First-principles data

monoclinic BaSF in C2/m, monoclinic by r²SCAN -> n-type DOS effective mass 3.7 m_0, Nc at 300 K 1.8e+20 cm^-3, E_CB2 − E_CB1 1.46 eV, hole eff. mass 3.3 m_0, hole density-of-states effective mass 9.2 m_0, effective valence band density of states (300 K) 7e+20 cm^-3
KCuF3 in P4/mbm by r²SCAN -> n-type DOS effective mass 7.8 m_0, Nc at 300 K 5.5e+20 cm^-3, splitting between the lowest CB and the next like-spin CB 0.00 eV, hole eff. mass 2.9 m_0, hole density-of-states effective mass 9.0 m_0, effective valence band density of states (300 K) 6.8e+20 cm^-3